DFT results

Task: estimate the DFT (r2SCAN) result for Ba2AuAs (Cmcm, No. 63).
Answer: cell volume V 541.8 Å³, number of formula units Z 4 and volume per atom 33.86 Å³

Q: What does DFT (r2SCAN) give for Na2Cu2US4 (C2/m, No. 12)?
A: The cell volume is 360.4 Å³ and the number of atoms in the cell is 18.

Q: What does DFT (PBEsol) give for InAlN2 (R-3m)?
A: The conventional cell volume (hexagonal axes) is 124.8 Å³ and the number of formula units Z is 3.

Q: What does hybrid DFT (HSE06) give for Rb4RuO4 (C2/m, No. 12)?
A: The unit cell volume (18 atoms) is 389.8 Å³.

Q: What does rigid-ion Morse (force field) give for BaCaZr2O6 (P4/mmm)?
A: The unit cell volume is 143.9 Å³, the number of atoms in the cell is 10 and the volume per atom is 14.39 Å³.

Task: estimate the DFT (PBEsol) result for HfZr3Ti4Ge4 (Amm2, No. 38).
Answer: unit cell volume 418.9 Å³ and number of atoms in the cell 24

Task: estimate the r²SCAN+rVV10 result for TlBa6Ag3Te14 (P6_3/mcm, No. 193).
Answer: conventional cell volume 1651 Å³ and number of formula units Z 2

Q: What does DFT (r2SCAN) give for Ta3Nb5Pb (Imm2)?
A: The volume of the conventional unit cell (18 atoms) is 337.5 Å³ and the volume per atom is 18.75 Å³.

Task: estimate the r²SCAN+rVV10 result for Ag2SiS3 (Imm2, No. 44).
Answer: unit cell volume 248.8 Å³ and number of formula units Z 2

Task: estimate the HSEsol result for Ba2MgTeO6 (Fm-3m).
Answer: unit cell volume (40 atoms) 521.6 Å³

Q: What does r²SCAN+rVV10 give for PbZn11P4I12 (Pm, No. 6)?
A: The unit cell volume (Z = 1) is 854.0 Å³.

Task: estimate the DFT (r2SCAN) result for In5AlN4Sb2 (P3m1, No. 156).
Answer: unit cell volume 230.6 Å³ and number of formula units Z 1

Q: What does HSE06+D3 give for NdSb3Te6 (P2_1/m, No. 11)?
A: The unit cell volume (20 atoms) is 626.8 Å³.

Q: What does r²SCAN+U give for Er8WMo7O24 (P2_1/c, No. 14)?
A: The volume of the unit cell is 972.0 Å³ and the number of atoms in the cell is 80.

Q: What does rev-vdW-DF2 give for ScSiTe3 (R-3, No. 148)?
A: The volume of the conventional unit cell (hexagonal axes) is 906.6 Å³ and the number of atoms in the cell is 30.

Q: What does DFT (r2SCAN) give for VNi3 (P63/mmc)?
A: The cell volume V is 86.93 Å³, the number of atoms in the cell is 8 and the volume per atom is 10.87 Å³.